| Formula | Symmetry | Theory | Remark | Result |
|---|---|---|---|---|
| Ca6SeS4 | C2/m | MACE-MPA-0+D3(BJ) (machine-learned potential) | - | conventional cell volume 544.3 Å³; number of formula units Z 2; volume per atom 24.74 Å³ |
| Mg6ZnCd3O10 (magnesium zinc cadmium oxide) | Pm | DFT (PBE) | - | conventional cell volume 217.0 Å³; number of formula units Z 1; volume per atom 10.85 Å³ |
| ordered GeTe0.875Se0.125 | R3m | r²SCAN+rVV10 | - | conventional cell volume (hexagonal axes, 48 atoms) 1285 Å³; volume per atom 26.77 Å³ |
| CaZnCdSeO6 | R3 | HSE06 hybrid DFT | doubtful: the cells may differ in a second way, such as a distortion that only some of them made, so their differences needn't come from the stated change | conventional cell volume (hexagonal axes, Z = 3) 346.9 Å³ |
| intermetallic Ru4Pt | P-3m1 | PET-OMat-S (machine-learned potential) | - | conventional cell volume (10 atoms) 141.5 Å³; volume per atom 14.15 Å³ |
| KPbP (potassium lead phosphide) | P63mc | HSE06 hybrid DFT | - | conventional cell volume 189.0 Å³; number of atoms in the cell 6 |
| Ca3Ni2Zn2P4 (calcium nickel zinc phosphide) | P-3m1 | r2SCAN meta-GGA | - | conventional cell volume 200.3 Å³; number of formula units Z 1; volume per atom 18.21 Å³ |
| tetragonal AgTaO3 | - | CHGNet 0.3.0 (machine-learned potential) | - | conventional cell volume 125.4 Å³; number of atoms in the cell 10 |
| intermetallic SrCaPd2 | Amm2 | r2SCAN meta-GGA | - | conventional cell volume 201.7 Å³; number of formula units Z 2 |
| intermetallic Hf8Pt | I4/mmm | r²SCAN+rVV10 | - | conventional cell volume 372.3 Å³; number of formula units Z 2 |
| intermetallic TiNi2Sn | Fm-3m | rMS-RPBEl | - | conventional cell volume 224.7 Å³; number of formula units Z 4; volume per atom 14.04 Å³ |
| intermetallic Ni3Zn | Pm-3m | r2SCAN meta-GGA | - | conventional cell volume 44.08 Å³; number of formula units Z 1 |
| BiTiO3 (bismuth titanium oxide) | R3m | DFT (PBEsol) | - | conventional cell volume (hexagonal axes, Z = 3) 185.1 Å³ |
| SiGe2 | Imm2 | DFT (PBEsol) | - | conventional cell volume 261.1 Å³; number of formula units Z 4 |
| intermetallic ZrNi8 | I4/mmm | SevenNet-0 (machine-learned potential) | - | conventional cell volume 211.3 Å³; number of formula units Z 2 |
| AlGaS2Te | Cm | HSE06 hybrid DFT | - | conventional cell volume 251.2 Å³; number of formula units Z 2; volume per atom 25.12 Å³ |
| K3Sr2WO6 (potassium strontium tungsten oxide) | P-1 | r²SCAN+U | - | conventional cell volume (Z = 1) 195.6 Å³ |
| Cu2Fe2Nb2O9 (copper iron niobium oxide) | P-3c1 | PBE+U | - | conventional cell volume 342.0 Å³; number of formula units Z 2 |
| ZnIn2Se4 | I-4 | DFT (PBEsol) | - | conventional cell volume 370.4 Å³; number of formula units Z 2; volume per atom 26.46 Å³ |
| Mn2ZnAs2 (manganese zinc arsenide) | P42/nmc | r2SCAN meta-GGA | - | conventional cell volume 201.3 Å³; number of atoms in the cell 10 |
| RbMgAuSe2 (rubidium magnesium gold selenide) | Cmme | DFT (PBEsol) | - | conventional cell volume 548.4 Å³; number of formula units Z 4; volume per atom 27.42 Å³ |
| CuMg3AlS5 (copper magnesium aluminum sulfide) | P3m1 | HSE06 hybrid DFT | - | conventional cell volume 180.9 Å³; number of formula units Z 1 |
| intermetallic Pt2CuGa | P4/mmm | OFR2 | - | conventional cell volume 55.22 Å³; number of atoms in the cell 4 |
| intermetallic MnFe2 | Cmcm | r2SCAN meta-GGA | - | conventional cell volume (Z = 4) 156.8 Å³ |